Formula, Symmetry, Functional, Remark, Result
CoTaO3, R-3, HSE06, another spin order may be lower, net magnetic moment 2.0 μB/formula unit
HgTaWS4, Amm2, HSE06, -, magnetic moment 0.00 μB/formula unit